First-principles data

formula  symmetry  system  method  remark  surface energy γ [J/m^2]
Mg5AgIn4  P4/mmm  (110) surface, 4.6 Å film  LDA  doubtful: it includes the strain energy of another functional's geometry  0.84
In₂Te(010) slab  Cmcm  19.4 Å thick film  LDA  doubtful: it includes the strain energy of another functional's geometry  0.46
Ag₅Sc₆Sn(001) slab  Immm  14.4 Å thick film  r2SCAN  -  1.27
IrPt3Si2  I-42d  (001) surface  r2SCAN  -  2.12
Al₃Cu₂(0001) slab  P3̄m1  terminated by Al over Cu  r2SCAN  -  1.38
BiO₆VZn₂(010) slab  P1̄  terminated by O over ZnO  r2SCAN  -  0.73
Hf5C4N  Immm  (010) surface, 9.2 Å film  r2SCAN+SOC  doubtful: it includes the strain energy of another functional's geometry  1.85
rutile-type O₂Ta(001) slab  -  -  r2SCAN  -  1.42